DFT (PBE) predicts that cubic BaLaRu$_{2}$O$_{6}$ (No. 225) has a unit cell volume of 516.2 Å³ and a number of formula units Z of 4.

DFT (LDA) predicts that alpha-Sn (Fd-3m) has a unit cell volume of 263.6 Å³ and a number of atoms in the cell of 8.

PET-OMAD-S+D3(BJ) (machine-learned potential) predicts that monoclinic AlGa$_{4}$P$_{2}$As$_{3}$ (No. 8) has a unit cell volume of 420.8 Å³, a number of formula units Z of 2 and a volume per atom of 21.04 Å³.

DFT (PBEsol) gives orthorhombic Y$_{2}$CrN$_{3}$ (No. 71) a unit cell volume (Z = 2) of 148.2 Å³ and a volume per atom of 12.35 Å³.

CHGNet 0.3.0 (machine-learned potential) predicts that tetragonal BaZrO$_{3}$ (No. 140) (remark: doubtful) has a unit cell volume (20 atoms) of 308.0 Å³ and a volume per atom of 15.40 Å³.

DFT (r2SCAN) gives FeCoP (Pnma) a unit cell volume of 129.1 Å³ and a number of atoms in the cell of 12.

MACE-MPA-0 (machine-learned potential) gives monoclinic BaIrSO (No. 11) (remark: doubtful: it relaxed to a cell whose proportions differ from the given one's by over 8%) a unit cell volume of 166.7 Å³ and a number of formula units Z of 2.

SevenNet-l3i5 (machine-learned potential) predicts that HfVO4 (P-4m2) has a unit cell volume (6 atoms) of 64.13 Å³ and a volume per atom of 10.69 Å³.

DFT (PBEsol) predicts that rhombohedral Pd$_{3}$Fe (No. 166) has a unit cell volume (hexagonal axes, Z = 3) of 167.8 Å³ and a volume per atom of 13.98 Å³.

DFT (r2SCAN) gives chalcopyrite Ga$_{0.5}$Al$_{0.5}$As a unit cell volume (16 atoms) of 365.0 Å³ and a volume per atom of 22.81 Å³.

AM05 predicts that orthorhombic ThRh (No. 63) has a unit cell volume of 178.7 Å³ and a number of formula units Z of 4.

DFT (r2SCAN) predicts that orthorhombic Sc$_{5}$Pt$_{4}$Si$_{6}$ (No. 71) has a unit cell volume (30 atoms) of 496.8 Å³.

r2SCAN+rVV10 predicts that trigonal CdZn$_{4}$Te$_{5}$ (No. 156) has a unit cell volume of 587.0 Å³, a number of formula units Z of 2 and a volume per atom of 29.35 Å³.

PET-OMat-S (machine-learned potential) gives tetragonal MgLaCu$_{2}$Al (No. 119) a unit cell volume (Z = 2) of 199.5 Å³.

DFT (r2SCAN) predicts that Ni13Pd4PtIn6N4 (Pmm2) has a unit cell volume of 352.0 Å³, a number of atoms in the cell of 28 and a volume per atom of 12.57 Å³.

DFT (r2SCAN) gives SnCd5S2Te4 (Cm) a unit cell volume (24 atoms) of 630.8 Å³ and a volume per atom of 26.28 Å³.